DFT results

- Mn2P2S7 (C2): r2SCAN meta-GGA dE_g/dP -23.3 meV/GPa, calculated bandgap volume deformation potential α_V 0.59 eV, volume scaling exponent of the magnetic moment 0.07, K 25.2 GPa
- Ca5Cu2N4 (P4/ncc): r2SCAN meta-GGA dE_g/dP -8.4 meV/GPa, calculated bandgap volume deformation potential α_V 0.60 eV, calculated V(∂E_g^dir/∂V) 0.65 eV, K 71.5 GPa
- NiGa(BO3)2 (P-1): r²SCAN+U dE_g/dP 27.1 meV/GPa, calculated bandgap volume deformation potential α_V -4.68 eV, calculated V(∂E_g^dir/∂V) -2.65 eV, volume scaling exponent of the magnetic moment 2.24, K 173 GPa
- CuGaTeSe (I212121): r²SCAN+rVV10 dE_g/dP 53.6 meV/GPa, calculated bandgap volume deformation potential α_V -3.44 eV, calculated V(∂E_g^dir/∂V) -3.44 eV, K 64.2 GPa
- zinc selenate (I-4): r2SCAN meta-GGA dE_g/dP 13.5 meV/GPa, calculated bandgap volume deformation potential α_V -0.23 eV, calculated V(∂E_g^dir/∂V) 0.10 eV, K 17.2 GPa
- Mg2InSbO6 (R3): r2SCAN meta-GGA dE_g/dP 43.3 meV/GPa, calculated bandgap volume deformation potential α_V -7.20 eV, calculated V(∂E_g^dir/∂V) -7.25 eV, K 166 GPa
- Ag3RuF7 (Cm): r2SCAN meta-GGA dE_g/dP -3.4 meV/GPa, calculated bandgap volume deformation potential α_V 0.12 eV, calculated V(∂E_g^dir/∂V) 0.12 eV, K 35.0 GPa
- TiMo(PO4)3 (R3c): r²SCAN+U dE_g/dP 25.9 meV/GPa, calculated bandgap volume deformation potential α_V -1.55 eV, calculated V(∂E_g^dir/∂V) -1.55 eV, volume scaling exponent of the magnetic moment 0.06, K 59.6 GPa
- lithium niobite (LiNbO2): r2SCAN meta-GGA dE_g/dP 5.4 meV/GPa, calculated bandgap volume deformation potential α_V -0.86 eV, calculated V(∂E_g^dir/∂V) -0.86 eV, K 158 GPa
- Tl2CoF4 (C2/m): r²SCAN+U dE_g/dP 5.3 meV/GPa, calculated bandgap volume deformation potential α_V -0.22 eV, calculated V(∂E_g^dir/∂V) -0.40 eV, volume scaling exponent of the magnetic moment 0.02, K 42.0 GPa
- NaTlFe2Br8 (C2/m): r²SCAN+U+rVV10 dE_g/dP -136 meV/GPa, calculated bandgap volume deformation potential α_V 1.60 eV, calculated V(∂E_g^dir/∂V) 1.29 eV, volume scaling exponent of the magnetic moment 0.03, K 11.8 GPa
- CuSbOSe (Aem2): r2SCAN meta-GGA dE_g/dP -81.7 meV/GPa, calculated bandgap volume deformation potential α_V 2.41 eV, calculated V(∂E_g^dir/∂V) 0.51 eV, K 29.5 GPa
- strontium tetraphosphate (P-1): r2SCAN meta-GGA dE_g/dP 80.2 meV/GPa, calculated bandgap volume deformation potential α_V -4.82 eV, calculated V(∂E_g^dir/∂V) -4.87 eV, K 60.2 GPa
- BaSrMgWO6 (F-43m): r2SCAN meta-GGA dE_g/dP 8.6 meV/GPa, calculated bandgap volume deformation potential α_V -1.20 eV, calculated V(∂E_g^dir/∂V) -1.29 eV, K 140 GPa
- C13H12Cl2N4OPb (P-1): r²SCAN+rVV10 dE_g/dP -92.0 meV/GPa, calculated bandgap volume deformation potential α_V 1.53 eV, calculated V(∂E_g^dir/∂V) 1.53 eV, K 16.6 GPa
- SrTcO3 (Pnma): r2SCAN meta-GGA dE_g/dP 4.2 meV/GPa, calculated bandgap volume deformation potential α_V -0.78 eV, calculated V(∂E_g^dir/∂V) -0.70 eV, volume scaling exponent of the magnetic moment 0.50, K 188 GPa
- Bi16O25 (I-42m): r2SCAN meta-GGA dE_g/dP 19.5 meV/GPa, calculated bandgap volume deformation potential α_V -0.94 eV, volume scaling exponent of the magnetic moment 0.17, K 48.4 GPa
- Mg2Te2O7 (Cm): r2SCAN meta-GGA dE_g/dP 50.6 meV/GPa, calculated bandgap volume deformation potential α_V -3.76 eV, K 74.3 GPa
- MnVF5·2H2O (Imma): r²SCAN+U dE_g/dP -9.4 meV/GPa, calculated bandgap volume deformation potential α_V 0.50 eV, calculated V(∂E_g^dir/∂V) 0.55 eV, volume scaling exponent of the magnetic moment 0.03, K 53.4 GPa
- Sr2PtHfO6 (C2/m): r2SCAN meta-GGA dE_g/dP 20.9 meV/GPa, calculated bandgap volume deformation potential α_V -3.78 eV, calculated V(∂E_g^dir/∂V) -4.09 eV, K 181 GPa
- LaSe2 (P21/c): r²SCAN+rVV10 dE_g/dP -56.6 meV/GPa, calculated bandgap volume deformation potential α_V 3.86 eV, calculated V(∂E_g^dir/∂V) 3.30 eV, K 68.2 GPa
- TaS4 (C2/c): r²SCAN+rVV10 dE_g/dP -182 meV/GPa, calculated bandgap volume deformation potential α_V 3.23 eV, calculated V(∂E_g^dir/∂V) 3.05 eV, K 17.8 GPa
- Sr2YTaO6 (C2/m): r2SCAN meta-GGA dE_g/dP 16.5 meV/GPa, calculated bandgap volume deformation potential α_V -2.46 eV, K 149 GPa
- gold monosulfide (C2/m): r²SCAN+rVV10 dE_g/dP -134 meV/GPa, calculated bandgap volume deformation potential α_V 3.72 eV, calculated V(∂E_g^dir/∂V) 4.25 eV, K 27.7 GPa